Calculated properties

At the SevenNet-l3i5 (machine-learned potential) level, FeCoPt [P3m1, No. 156] shows a unit-cell volume (3 atoms) of 37.71 Å³.

According to r2SCAN+U, Cu2CoTi3(PO4)6 [P1] has a conventional cell volume of 433.8 Å³ and a number of atoms in the cell of 36.

At the r²SCAN level, Pu5AgHg2 [I4/mmm] shows a volume of the unit cell (Z = 2) of 420.0 Å³.

According to r²SCAN, K3Pt4Cd4 [I-43m, No. 217] has a unit cell volume of 592.2 Å³, a number of formula units Z of 2 and a volume per atom of 26.92 Å³.

According to r²SCAN, Ba35GdGe15AsO4 [Pm, No. 6] has a volume of the conventional unit cell of 2014 Å³, a number of atoms in the cell of 56 and a volume per atom of 35.96 Å³.

According to WC, YPdGe2 [R-3m] has a volume of the unit cell (hexagonal axes) of 225.0 Å³ and a number of atoms in the cell of 12.

According to LDA, Ti2SiGe [C2/m] has a unit-cell volume (8 atoms) of 116.2 Å³.

At the GGA-PBEsol level, Cs2IBr [P4/mmm, No. 123] shows a unit cell volume of 169.7 Å³ and a number of formula units Z of 1.

According to HSE, CaSc2Ru [P4/mmm] has a unit-cell volume (Z = 1) of 96.45 Å³.

At the r²SCAN level, ZrTiGe [I4/mmm, No. 139] shows a volume of the conventional unit cell of 217.3 Å³ and a number of formula units Z of 4.

At the r²SCAN level, Y2Si3O3N4 [P-421m] shows a conventional cell volume of 282.5 Å³, a number of formula units Z of 2 and a volume per atom of 11.77 Å³.

At the WC level, Be2CdHgSe4 [I-4, No. 82] shows a unit cell volume (16 atoms) of 350.5 Å³ and a volume per atom of 21.90 Å³.

At the MACE-MPA-0+D3(BJ) (machine-learned potential) level, C18H10Cl2O2Se2 [P-1] shows a unit cell volume (34 atoms) of 407.9 Å³.

According to optB88-vdW, Ba2H2AtCl [P4mm, No. 99] has a unit-cell volume (6 atoms) of 168.9 Å³.

According to LDA, beta-ZnMoO4 has a conventional cell volume of 126.1 Å³ and a number of formula units Z of 2.

According to HISS, Pt7Al [Fm-3m, No. 225] has a unit cell volume of 473.9 Å³ and a number of atoms in the cell of 32.